Simulation summary

When Ba₂LuInSe₅ (Cmc2₁) is calculated with r²SCAN+rVV10 and r²SCAN, the longitudinal piezoelectric e constant maximised over direction is 0.21 C m⁻², the maximum longitudinal piezoelectric strain constant is 4.1 pC/N, the max. piezo charge constant d (shear mode) is 6.4 pC/N, the magnitude of the hydrostatic piezoelectric coefficient dh is 4.0 pC/N, the maximum g33 over all directions is 35.5 mV m/N and the maximum piezoelectric coupling k² for the thickness mode is 0.6 %.
We ran r²SCAN and HSE06 on Gd₃WO₆(BO₃) (P6₃) and found that its longitudinal piezoelectric e constant maximised over direction is 0.69 C m⁻², its maximum longitudinal piezoelectric strain constant is 4.5 pC/N, its max. piezo charge constant d (shear mode) is 10.1 pC/N, its magnitude of the hydrostatic piezoelectric coefficient dh is 2.7 pC/N, its maximum g33 over all directions is 31.0 mV m/N and its maximum piezoelectric coupling k² for the thickness mode is 1.5 %.
We ran r²SCAN on CuMgRhF6 (P42nm) and found that its longitudinal piezoelectric e constant maximised over direction is 0.48 C m⁻², its maximum longitudinal piezoelectric strain constant is 7.0 pC/N, its max. piezo charge constant d (shear mode) is 18.2 pC/N, its magnitude of the hydrostatic piezoelectric coefficient dh is 1.0 pC/N, its maximum g33 over all directions is 55.2 mV m/N and its maximum piezoelectric coupling k² for the thickness mode is 1.5 %.
We ran r²SCAN+U and HSE06 on CrTa₃(PO₄)₆ (R3) and found that its longitudinal piezoelectric e constant maximised over direction is 0.14 C m⁻², its maximum longitudinal piezoelectric strain constant is 1.2 pC/N, its max. piezo charge constant d (shear mode) is 2.0 pC/N, its magnitude of the hydrostatic piezoelectric coefficient dh is 0.1 pC/N, its maximum g33 over all directions is 14.9 mV m/N and its maximum piezoelectric coupling k² for the thickness mode is 0.1 %.
We ran r²SCAN on eulytine (bismuth orthosilicate) and found that its longitudinal piezoelectric e constant maximised over direction is 0.10 C m⁻², its maximum longitudinal piezoelectric strain constant is 1.0 pC/N, its max. piezo charge constant d (shear mode) is 1.7 pC/N, its magnitude of the hydrostatic piezoelectric coefficient dh is 0.0 pC/N, its maximum g33 over all directions is 7.0 mV m/N and its maximum piezoelectric coupling k² for the thickness mode is 0.1 %.
When CaFe₂O(BO₃)₂ (R32) is calculated with r²SCAN+U and HSE06, the longitudinal piezoelectric e constant maximised over direction is 0.31 C m⁻², the maximum longitudinal piezoelectric strain constant is 4.5 pC/N, the max. piezo charge constant d (shear mode) is 13.5 pC/N, the magnitude of the hydrostatic piezoelectric coefficient dh is 0.0 pC/N, the maximum g33 over all directions is 76.2 mV m/N and the maximum piezoelectric coupling k² for the thickness mode is 1.1 %.
We ran r²SCAN+U and PBEsol+U on Zn₄CoO₅ (P3m1) and found that its longitudinal piezoelectric e constant maximised over direction is 1.20 C m⁻², its maximum longitudinal piezoelectric strain constant is 11.4 pC/N, its max. piezo charge constant d (shear mode) is 16.3 pC/N, its magnitude of the hydrostatic piezoelectric coefficient dh is 0.1 pC/N, its maximum g33 over all directions is 103 mV m/N and its maximum piezoelectric coupling k² for the thickness mode is 6.8 %.
We ran r²SCAN+rVV10 and r²SCAN on ordered Sn₀.₇₅Ge₀.₂₅S (Pm) and found that its longitudinal piezoelectric e constant maximised over direction is 0.50 C m⁻², its maximum longitudinal piezoelectric strain constant is 11.1 pC/N, its max. piezo charge constant d (shear mode) is 18.4 pC/N, its magnitude of the hydrostatic piezoelectric coefficient dh is 10.4 pC/N, its maximum g33 over all directions is 56.7 mV m/N and its maximum piezoelectric coupling k² for the thickness mode is 1.9 %.
We ran r²SCAN on HfTa(PO₄)₃ (R3c) and found that its longitudinal piezoelectric e constant maximised over direction is 0.05 C m⁻², its maximum longitudinal piezoelectric strain constant is 1.8 pC/N, its max. piezo charge constant d (shear mode) is 2.1 pC/N, its magnitude of the hydrostatic piezoelectric coefficient dh is 0.4 pC/N, its maximum g33 over all directions is 22.7 mV m/N and its maximum piezoelectric coupling k² for the thickness mode is 0.0 %.